Calculated properties

* Sn₁₃Mg₃Ca₁₆ in Amm2, No. 38: r2SCAN energy above the convex hull 19 meV atom⁻¹, cohesive energy per atom 3.23 eV/atom, DOS(EF) 0.33 per eV per atom, unenhanced Sommerfeld coefficient γ 24.6 mJ/(mol K²), volumetric mass density 4.10 g cm⁻³, formation enthalpy with spin-orbit coupling -0.710 eV/atom
* FeI₃O₉ in P6₃, No. 173: r2SCAN CV at 50 K 58 J/(mol K), CV at 100 K 125 J/(mol K), CV at 200 K 205 J/(mol K), CV at 298 K 250 J/(mol K), CV at 600 K 299 J/(mol K), CV at 1000 K 315 J/(mol K)
* Al₅Gd₃O₁₂ in Ia3̄d, No. 230: r2SCAN 300 K volume 11.21 Å³/atom, ρ(300 K) 5.92 g cm⁻³, static-lattice bulk modulus 185 GPa, inverse compressibility at 0 K 180 GPa, inverse compressibility at room temperature 178 GPa, Cp(300 K) 358 J/(mol K) [experiment: density 5.95 g/cm³ (garnet)]
* amorphous Si60B22Al18 oxynitride with 41% N: r2SCAN+rVV10 (remark: a learned potential made the glass) S_vib at room temperature 1.41 k_B per atom, zero-point energy per atom 111 meV atom⁻¹
* Sr₃BaS₄ in P4/mmm, No. 123: r2SCAN entropy at 298.15 K 284.64 J/(mol K)
* W₇₆P₂₄ glass: r2SCAN (remark: a learned potential made the glass) S_vib at room temperature 4.03 k_B per atom, zero-point energy per atom 34.3 meV atom⁻¹
* Pt₂La₆AsSe₃ in C2/m, No. 12: r2SCAN+rVV10 energy above the convex hull 64 meV atom⁻¹, cohesive energy per atom 5.88 eV/atom, DOS(EF) 0.70 per eV per atom, unenhanced Sommerfeld coefficient γ 19.8 mJ/(mol K²), volumetric mass density 7.47 g cm⁻³, formation enthalpy with spin-orbit coupling -1.804 eV/atom
* ScRu3Au in P21/c: PET-MAD, harmonic, on a structure that the potential relaxed and DFT didn't first phononic band gap edge ratio from a machine-learned interatomic potential (upper/lower, 1 when there is no gap) 1, zero-point vibrational energy (ZPVE) from a machine-learning interatomic potential 30.7 meV atom⁻¹, MLIP vibrational entropy S_vib at 298 K 168.0 J/(mol K)
* Zn₅Cu in Amm2, No. 38: r2SCAN energy above the convex hull 7 meV atom⁻¹, cohesive energy per atom 1.93 eV/atom, DOS(EF) 0.18 per eV per atom, unenhanced Sommerfeld coefficient γ 2.52 mJ/(mol K²), volumetric mass density 8.03 g cm⁻³
* InCuNi in Imma, No. 74, at 4.5 GPa: PBEsol+DMFT electronic specific heat coefficient 5.271 mJ/(mol K²)
* ZrTe in P-6m2: PBEsol lowest optical-branch frequency at the BZ center (negative for an imaginary mode) 207.6 cm-1, direction-averaged CLTE at room temperature 8.286 ppm/K, Grüneisen constant γ at room temperature 1.497, constant-pressure heat capacity at room temperature 48.20 J/(mol K), entropy at 298.15 K 68.30 J/(mol K)
* Pb₄PdCs₃ in Pmmn, No. 59: r2SCAN energy above the convex hull 43 meV atom⁻¹, cohesive energy per atom 2.51 eV/atom, DOS(EF) 0.28 per eV per atom, unenhanced Sommerfeld coefficient γ 5.36 mJ/(mol K²), volumetric mass density 6.17 g cm⁻³, formation enthalpy with spin-orbit coupling -0.354 eV/atom
* AgPd₅Se in P4/mmm, No. 123: PBEsol+DMFT electronic specific heat coefficient 7.952 mJ/(mol K²)
* Rb10Au4S in R-3m: r2SCAN energy above the convex hull 47 meV atom⁻¹, cohesive energy per atom 1.99 eV/atom, DOS(EF) 0.59 per eV per atom, unenhanced Sommerfeld coefficient γ 20.7 mJ/(mol K²), volumetric mass density 4.05 g cm⁻³, formation enthalpy with spin-orbit coupling -0.353 eV/atom
* OsAc₆O₁₂ in R3̄, No. 148: r2SCAN vibrational entropy at 50 K 57 J/(mol K), vibrational entropy at 100 K 162 J/(mol K), vibrational entropy at 200 K 353 J/(mol K), vibrational entropy at 298 K 504 J/(mol K), vibrational entropy at 600 K 804 J/(mol K), vibrational entropy at 1000 K 1039 J/(mol K)
* Cu₂Ba₂O₅ in Pna2₁, No. 33: r2SCAN vibrational entropy at 50 K 27.0 J/(mol K), vibrational entropy at 100 K 74.7 J/(mol K), vibrational entropy at 200 K 159.3 J/(mol K), vibrational entropy at 298 K 225.9 J/(mol K), vibrational entropy at 600 K 364.5 J/(mol K), vibrational entropy at 1000 K 474.3 J/(mol K)
* Cr₄MnCuS₈ in F4̄3m, No. 216: r2SCAN vibrational entropy at 50 K 20 J/(mol K), vibrational entropy at 100 K 87 J/(mol K), vibrational entropy at 200 K 237 J/(mol K), vibrational entropy at 298 K 353 J/(mol K), vibrational entropy at 600 K 582 J/(mol K), vibrational entropy at 1000 K 757 J/(mol K)
* HfSbTe₄ in C2/m, No. 12: r2SCAN+rVV10 energy above the convex hull 54 meV atom⁻¹, cohesive energy per atom 3.74 eV/atom, DOS(EF) 0.47 per eV per atom, unenhanced Sommerfeld coefficient γ 6.66 mJ/(mol K²), volumetric mass density 7.03 g cm⁻³, formation enthalpy with spin-orbit coupling -0.495 eV/atom
* CuIr₆Ru in P4/mmm, No. 123: r2SCAN energy above the convex hull 70 meV atom⁻¹, cohesive energy per atom 6.58 eV/atom, DOS(EF) 1.05 per eV per atom, unenhanced Sommerfeld coefficient γ 19.84 mJ/(mol K²), volumetric mass density 19.73 g cm⁻³, formation enthalpy with spin-orbit coupling 0.029 eV/atom
* In₄LaCa₃ in P4/mmm, No. 123: r2SCAN energy above the convex hull 8 meV atom⁻¹, cohesive energy per atom 3.07 eV/atom, DOS(EF) 0.48 per eV per atom, unenhanced Sommerfeld coefficient γ 8.96 mJ/(mol K²), volumetric mass density 5.15 g cm⁻³
* Pd₆ZrY in Fm3̄m, No. 225: r2SCAN, harmonic, at constant volume harmonic heat capacity CV at 298 K (r2SCAN) 192.0 J/(mol K)
* SrCuCrS3 in P21/m: r2SCAN CV at 50 K 33.0 J/(mol K), CV at 100 K 81.0 J/(mol K), CV at 200 K 124.2 J/(mol K), CV at 298 K 137.4 J/(mol K), CV at 600 K 146.4 J/(mol K), CV at 1000 K 148.2 J/(mol K)
* KLi3TiO4 in P-1: r2SCAN, quasi-harmonic to first order, at constant pressure, with the electrons' part, if any heat capacity at constant pressure at room temperature (r2SCAN) 174.6 J/(mol K)
* RuHfC in P6̄2m, No. 189: PBEsol+DMFT electronic specific heat coefficient 3.621 mJ/(mol K²)